DFT results

Compound	Space group	Method	Result
Ag3Au2In2	C2/m, monoclinic	r²SCAN	⟨q_Bader⟩(Ag) 0.04 e; ⟨q_Bader⟩(Au) -0.61 e; ⟨q_Bader⟩(In) 0.55 e
Na2Mg(SO3)2·2H2O	P-1, triclinic	r2SCAN+rVV10	⟨q_Bader⟩(Na) 0.89 e; ⟨q_Bader⟩(Mg) 1.78 e; ⟨q_Bader⟩(H) 0.64 e; ⟨q_Bader⟩(S) 2.60 e; ⟨q_Bader⟩(O) -1.42 e
Ca5Pd6Si6	Im-3m	r²SCAN	⟨q_Bader⟩(Ca) 1.41 e; ⟨q_Bader⟩(Pd) -0.86 e; ⟨q_Bader⟩(Si) -0.32 e
Tl2AgIrCl6	Fm-3m, cubic	r2SCAN+rVV10	⟨q_Bader⟩(Tl) 0.80 e; ⟨q_Bader⟩(Ag) 0.72 e; ⟨q_Bader⟩(Ir) 1.03 e; ⟨q_Bader⟩(Cl) -0.56 e
C7H9AuN4S2	P-1, triclinic	r2SCAN+rVV10	⟨q_Bader⟩(Au) 0.17 e; ⟨q_Bader⟩(C) 0.52 e; ⟨q_Bader⟩(N) -1.34 e; ⟨q_Bader⟩(H) 0.12 e; ⟨q_Bader⟩(S) 0.24 e
TlMnTiCl6	Cc	r2SCAN+U+rVV10	⟨q_Bader⟩(Tl) 0.80 e; ⟨q_Bader⟩(Mn) 1.46 e; ⟨q_Bader⟩(Ti) 1.93 e; ⟨q_Bader⟩(Cl) -0.70 e
BaPd5Sb3	Cmcm	r²SCAN	⟨q_Bader⟩(Ba) 1.34 e; ⟨q_Bader⟩(Pd) -0.38 e; ⟨q_Bader⟩(Sb) 0.19 e
NaCrTi2O6	C2/c, monoclinic	r2SCAN+U	⟨q_Bader⟩(Na) 0.90 e; ⟨q_Bader⟩(Cr) 1.89 e; ⟨q_Bader⟩(Ti) 2.32 e; ⟨q_Bader⟩(O) -1.24 e
Zn2Ga6Sn	P4/mmm, tetragonal	r²SCAN	⟨q_Bader⟩(Zn) -0.05 e; ⟨q_Bader⟩(Ga) -0.01 e; ⟨q_Bader⟩(Sn) 0.17 e
Au2SeCl6	C2/c, monoclinic	r2SCAN+rVV10	⟨q_Bader⟩(Au) 0.35 e; ⟨q_Bader⟩(Se) 1.31 e; ⟨q_Bader⟩(Cl) -0.33 e
EuSn2Br6	R-3m, rhombohedral	r2SCAN+rVV10	⟨q_Bader⟩(Eu) 1.53 e; ⟨q_Bader⟩(Sn) 1.19 e; ⟨q_Bader⟩(Br) -0.65 e
Rb4NaF6	R-3c, rhombohedral	r²SCAN	⟨q_Bader⟩(Rb) 0.90 e; ⟨q_Bader⟩(Na) 0.89 e; ⟨q_Bader⟩(F) -0.75 e